DFT results

r²SCAN run on Sc3C2 (space group R-3c) finished: energy above hull (E_hull) = 74 meV/atom, cohesive energy Ec = 6.01 eV per atom, total DOS at the Fermi energy = 0.60 per eV per atom, bare Sommerfeld coefficient = 7.05 mJ/(mol K²), ρ = 3.46 g/cm^3
r²SCAN run on Ca3Cu2Au9 (space group Immm) finished: energy above hull (E_hull) = 43 meV/atom, cohesive energy Ec = 3.69 eV per atom, total DOS at the Fermi energy = 0.23 per eV per atom, bare Sommerfeld coefficient = 7.6 mJ/(mol K²), ρ = 11.89 g/cm^3, formation energy per atom including spin-orbit coupling = -0.493 eV per atom
r²SCAN run on ZrCrSi (space group I4/mmm) finished: energy above hull (E_hull) = 15 meV/atom, cohesive energy Ec = 5.26 eV per atom, total DOS at the Fermi energy = 0.44 per eV per atom, bare Sommerfeld coefficient = 3.12 mJ/(mol K²), ρ = 5.73 g/cm^3
r2SCAN+rVV10 run on CuMgIn2Te4 (space group I-42m) finished: energy above hull (E_hull) = 119 meV/atom, cohesive energy Ec = 3.07 eV per atom, total DOS at the Fermi energy = 0.37 per eV per atom, bare Sommerfeld coefficient = 6.88 mJ/(mol K²), ρ = 5.17 g/cm^3, formation energy per atom including spin-orbit coupling = -0.409 eV per atom
r²SCAN run on Mg3Au (space group P-3c1) finished: energy above hull (E_hull) = 0.0 meV/atom, cohesive energy Ec = 2.57 eV per atom, total DOS at the Fermi energy = 0.28 per eV per atom, bare Sommerfeld coefficient = 2.64 mJ/(mol K²), ρ = 5.63 g/cm^3, formation energy per atom including spin-orbit coupling = -0.455 eV per atom
r²SCAN run on TiNi7 (space group Fm-3m) finished: energy above hull (E_hull) = 79 meV/atom, cohesive energy Ec = 4.81 eV per atom, total DOS at the Fermi energy = 1.06 per eV per atom, bare Sommerfeld coefficient = 20.08 mJ/(mol K²), ρ = 8.67 g/cm^3
r²SCAN run on HfTi2Nb3 (space group P-1) finished: energy above hull (E_hull) = 64 meV/atom, cohesive energy Ec = 5.78 eV per atom, total DOS at the Fermi energy = 1.34 per eV per atom, bare Sommerfeld coefficient = 18.96 mJ/(mol K²), ρ = 8.31 g/cm^3, formation energy per atom including spin-orbit coupling = 0.051 eV per atom
r²SCAN run on MgAg4Bi (space group F-43m) finished: energy above hull (E_hull) = 85 meV/atom, cohesive energy Ec = 2.58 eV per atom, total DOS at the Fermi energy = 0.40 per eV per atom, bare Sommerfeld coefficient = 5.64 mJ/(mol K²), ρ = 9.00 g/cm^3, formation energy per atom including spin-orbit coupling = 0.007 eV per atom